First-principles data

According to vdW-DF2, SrPdH4 [#71] (+1.5% shear strain between [001] and [100]) has a lowest optical phonon at the zone centre (negative if imaginary) of 92.23 cm⁻¹.
At the DFT-LDA level, BiAsSe [#12] (at 1 GPa) shows a lowest optical phonon at the zone centre (negative if imaginary) of -46.21 cm⁻¹.
According to DFT (r2SCAN), calcium peroxide (CaO2) [#33] has a lowest optical phonon at the zone centre (negative if imaginary) of 139.1 cm⁻¹, a mean electronic relative permittivity of 3.209 and a long-wavelength refractive index (mean over directions) of 1.791. Experiment gives CaO2 (tetragonal, I4/mmm) a refractive index of 1.895 (at 589 nm).
According to PBEsol+SOC, Ag3Ga [#221] has a lowest optical phonon at the zone centre (negative if imaginary) of 92.15 cm⁻¹.
At the DFT-LDA level, RbLi2As [#225] shows a lowest optical phonon at the zone centre (negative if imaginary) of 107.8 cm⁻¹.
According to DFT (r2SCAN), Ag2CdSnSTe3 [Cm] (-3% uniaxial strain along [010], other dimensions held) has a lowest optical phonon at the zone centre (negative if imaginary) of 24.49 cm⁻¹.
According to hybrid DFT (HSE06), Ir2MnAl [#123] has a lowest optical phonon at the zone centre (negative if imaginary) of 118.5 cm⁻¹.
At the PET-OMat-S (machine-learned potential) level, PbSi4C [#44] (-2.4% uniaxial strain along [010]) shows a lowest optical phonon at the zone centre (negative if imaginary) of 74.15 cm⁻¹.